compound & symmetry & functional & calculated band gap [eV] \\
\hline
K$_2$ZnSiSe$_4$ & Fddd, orthorhombic & HSE06 & 3.58 \\
C$_6$H$_7$NO$_2$S & Pc, monoclinic & HSE06 & 4.92 \\